{"compound": "U2OsAl3", "space_group": "P6_3/mmc", "method": "r2SCAN", "remark": "doubtful", "unit-cell volume (12 atoms) [Å³]": 225.0, "volume per atom [Å³]": 18.75}
{"compound": "Sr8Sb5Br", "space_group": "I-4", "method": "r2SCAN+rVV10", "volume of the unit cell [Å³]": 980.6, "number of atoms in the cell": 28, "volume per atom [Å³]": 35.02}
{"compound": "AsTaO4", "space_group": "Cmmm", "method": "MACE-MPA-0 (machine-learned potential)", "cell volume (Z = 2) [Å³]": 150.2}
{"compound": "KEuPd5Cu5", "space_group": "Cmm2", "method": "r2SCAN", "unit cell volume (24 atoms) [Å³]": 406.4}